First-principles data

formula, symmetry, method, "electrons' least distance to the next band, among the states near their edge [eV]", electron mass in the lightest direction [mₑ], electron mass in the heaviest direction [mₑ], distance from the electrons' edge to the other spin's [eV], electrons' distance to the next band at their edge [eV], "holes' least distance to the next band, among the states near their edge [eV]"
RaInAlSe₄, No. 125, r²SCAN+rVV10, 1.80, 0.22, 0.42, 0.00, 2.02, 0.00